LuPdSn in P-62m by r2SCAN => plasma frequency ω_p 3.53 eV, Fermi-surface rms average of v_F 5.03 ×10⁵ m/s, product of resistivity and mean free path 20.8 ×10⁻¹⁶ Ω m², plasma frequency along the direction where it is lowest 2.66 eV, maximum plasma energy ħω_p 4.83 eV, resistivity scaling figure of merit ρλ for the best axis 11.1 ×10⁻¹⁶ Ω m²
CsCaBr3 in I4/mcm by r2SCAN+rVV10 => m_h (∥ ab) 2.9 m₀, hole effective mass along [001] 1.2 m₀
Sm (0001) [P6_3/mmc] covered by V (111) [Im-3m] by r2SCAN+rVV10 => work of separation W_sep 3.21 J m⁻², shortest film–substrate distance 2.67 angstrom, contact potential difference Φ(V) − Φ(Sm) 0.465 eV
In4GeSb2Te in I-42m by LDA => E_form -0.10 eV/atom
Rh5Pt3 in P4/mmm by r2SCAN => total spin magnetic moment with spin-orbit coupling 0.87 μB per formula unit
MgNiPdF6 in P4_2nm by r2SCAN+U shifted to the HSE06 gap => ordinary-ray index of refraction at a wavelength of 589 nm 1.56, n_c(589 nm) 1.60
Cs2PbO2 in P-1, at 300 kelvin by r2SCAN+rVV10 => lattice thermal conductivity along the a axis 0.89 W m-1 K-1, lattice thermal conductivity along the b axis 0.66 W m-1 K-1, κ_L,c 0.62 W m-1 K-1
BaTe2O6 in Cmcm, at 300 kelvin by r2SCAN => frequency at 50% cumulative lattice thermal conductivity for 100 nm grains 121 cm-1, frequency at 90% cumulative lattice thermal conductivity for 100 nm grains 458 cm-1
Ni4CoPdSe8 in F-43m by r2SCAN => magnetization 0.012 T, spin polarization at E_F -48 %
YPtGa2Al4 in P4/mmm by r2SCAN => plasma frequency ω_p 4.41 eV, Fermi-surface rms average of v_F 8.58 ×10⁵ m/s, product of resistivity and mean free path 23.0 ×10⁻¹⁶ Ω m², plasma frequency along the direction where it is lowest 4.20 eV, maximum plasma energy ħω_p 4.52 eV, resistivity scaling figure of merit ρλ for the best axis 22.9 ×10⁻¹⁶ Ω m²
SrCu6Sn6 in Immm by r2SCAN => density of states at the Fermi level with spin-orbit coupling 0.31 per eV per atom
Pd6Au5In in Cmmm by r2SCAN => electric field gradient V_zz at In -3.47 ×10²¹ V/m², In quadrupolar asymmetry parameter η_Q 0.24, In quadrupolar coupling constant C_Q (absolute value) 64.7 MHz, highest In NQR frequency 10.7 MHz
Ba2Ir2Sn2B in C2/m by r2SCAN => K_0 46 GPa
film of La2BiO2 (101) [I4/mmm] on LaOF (101) [P4/nmm] by r2SCAN+rVV10 with HSE06 band edges (remark: this method failed a lab check: a barrier's change between two metals on one substrate) => E_c − E_F at the interface 1.83 eV, E_F − E_v at the interface 4.56 eV
Rb3At2Br in Immm by HSE06 => calculated E_g (direct) 4.07 eV, calculated E_gap with SO coupling 3.24 eV, calculated lowest direct energy gap with spin–orbit effects 3.24 eV
Sc3AuC in Pm-3m by r2SCAN => calculated E_gap with SO coupling 0.00 eV
CuInSeS in I2_12_12_1, at 300 kelvin by r2SCAN => κ_L ∥ a (within one 100 nm grain) 2.6 W m-1 K-1, lattice thermal conductivity along the b axis within a single 100 nm grain 2.5 W m-1 K-1, phonon thermal conductivity in the c direction inside one 100 nm grain 2.5 W m-1 K-1
rock-salt ErSb in Fm-3m by r2SCAN + SOC (remark: The undoped crystal's own electrons and holes change the coefficient by 10 μV/K or more up to 10²¹ per cm³ at 300 K, up to 10²¹ at 600 K and up to 10²¹ at 900 K, and the second set's often at heavier doping and lower temperature too. Those values, of which some even have their sign reversed, hang on the overlap, and on giving electrons and holes the same relaxation time. r2SCAN can close a real gap. In the DFT code and without spin-orbit coupling, HSE06 gives these bands no gap) => intrinsic conductivity normalised by the relaxation time τ at 300 K 120 ×10¹⁸ per Ω m s, intrinsic conductivity normalised by the relaxation time τ at 600 K 120 ×10¹⁸ per Ω m s, intrinsic conductivity normalised by the relaxation time τ at 900 K 120 ×10¹⁸ per Ω m s
CaZrO3 in Cmcm by r2SCAN => vibrational free energy at 50 K 62 meV per atom, vibrational free energy at 100 K 61 meV per atom, vibrational free energy at 200 K 52 meV per atom, vibrational free energy at 298 K 36 meV per atom, vibrational free energy at 600 K -50 meV per atom, vibrational free energy at 1000 K -221 meV per atom
MnTaO4 in C2/m by r2SCAN+U => single-crystal elastic constant C46 2.9 GPa
Ag2PbGeS4 in Ama2 by r2SCAN (remark: signs depend on the cell's orientation) => r51^el 1.69 pm/V, r33^el 0.48 pm/V, r13^el 1.60 pm/V, r23^el -1.22 pm/V, r42^el -1.22 pm/V
YScO3 (001) [Pnma] covered by NbB (010) [Cmcm] by r2SCAN+rVV10 => shortest film–substrate distance 1.99 angstrom, potential step due to the interface dipole 1.69 eV
CI4 in I-42m by N12-SX => calculated band gap 1.95 eV
Ni2Pt3Cu3 in Immm by r2SCAN => Ni-site μ_spin magnitude (incl. SOC) 0.82 μ_B